DFT results

BaSrCu2S2F2 in P4mm, tetragonal; SevenNet-0 (machine-learned potential); lowest optical phonon at the zone centre (negative if imaginary): 29.61 cm⁻¹
Li2AgIrCl6 in P-3m1, trigonal; DFT (r2SCAN); lowest optical phonon at the zone centre (negative if imaginary): -60.94 cm⁻¹
rock-salt cadmium(II) sulfide, +1% biaxial strain in the (110) plane; DFT (LDA); lowest optical phonon at the zone centre (negative if imaginary): 122.9 cm⁻¹
BaTl2 in Imma, orthorhombic; DFT-PBEsol; lowest optical phonon at the zone centre (negative if imaginary): 24.38 cm⁻¹
TlLuTe2 in P63/mmc, hexagonal; DFT-PBEsol; lowest optical phonon at the zone centre (negative if imaginary): 29.42 cm⁻¹
Ta4CO in C2/m, on the lattice of Ta4CN; DFT-PBEsol; lowest optical phonon at the zone centre (negative if imaginary): 53.50 cm⁻¹
Ba2MgO2I2 in I4/mmm; SevenNet-0 (machine-learned potential); lowest optical phonon at the zone centre (negative if imaginary): 42.71 cm⁻¹
gallium(III) nitride in R3m, rhombohedral, +1.6% biaxial strain in the (0001) plane, other dimensions held; DFT-PBEsol; lowest optical phonon at the zone centre (negative if imaginary): 87.68 cm⁻¹; mean electronic relative permittivity: 6.180; long-wavelength refractive index (mean over directions): 2.486 [measured: unstrained GaN (hexagonal, P63mc): electronic permittivity 5.35 (298 K); unstrained GaN (wurtzite, P63mc): refractive index 2.4 (at 555 nm, 300 K)]